Computed values

Task: estimate the r2SCAN+rVV10 result for La5P4Te in Immm.
Answer: normalized first moment of the occupied Te 5s projected density of states about E_F -11.84 eV, tellurium 5p occupation number per atom 4.3 and normalized first moment of the occupied Te 5p projected density of states about E_F -3.62 eV

Q: What does r²SCAN give for La21Mn8C12Bi7 in Fm-3m?
A: The normalized first moment of the occupied C 2p projected density of states about E_F is -2.72 eV, the bismuth 6s occupation number per atom is 1.6, the normalized first moment of the occupied Bi 6s projected density of states about E_F is -10.75 eV, the bismuth 6p occupation number per atom is 3.8 and the normalized first moment of the occupied Bi 6p projected density of states about E_F is -2.22 eV.